Simulation summary

Within r²SCAN, orthorhombic ordered TiGe0.5Si0.5 (#38) is found to have a density of 4.667 g/cm³, a mean distance to the nearest neighbour of 2.592 Å, a lattice constant a of 6.393 Å, a lattice constant b of 3.555 Å, a lattice constant c of 6.152 Å and a mean distance from the Ti site to its 10 nearest neighbours of 2.910 Å.
orthorhombic antiperovskite Ba3GeO was studied in r²SCAN+rVV10, where its density equals 5.46 g/cm³, its energy above competing phases equals -34 meV/atom and its cohesive energy equals 4.28 eV/atom.
Within r²SCAN+rVV10, amorphous 72.6HfO2·19.1Y2O3·8.3Al2O3 (remark: a learned potential made the glass) is found to have a density of 7.478 g/cm³, a Young's modulus of 129.403 GPa, a mean coordination of the cations of 6.122, a mean bond length of 2.143 Å and a formation energy of -3.715 eV/atom.
monoclinic Sr2RhF8 (#12) was studied in r²SCAN, where its density equals 4.23 g/cm³.
Within r²SCAN, orthorhombic Ca2RhO4 (#65) is found to have a density of 4.15 g/cm³.
LaAlSi (I41md) was studied in r²SCAN, where its density equals 4.67 g/cm³, its energy above competing phases equals -56 meV/atom, its cohesive energy equals 4.81 eV/atom and its states at Fermi level equals 0.11 per eV per atom.
Within r²SCAN, Zr4FeRh (I422) is found to have a density of 7.42 g/cm³, an energy above competing phases of 62 meV/atom, a cohesive energy of 5.76 eV/atom and a states at Fermi level of 0.98 per eV per atom.
Within r²SCAN, TaVO3F4 (Pm) is found to have a density of 4.59 g/cm³, an energy above competing phases of 25 meV/atom and a cohesive energy of 5.79 eV/atom.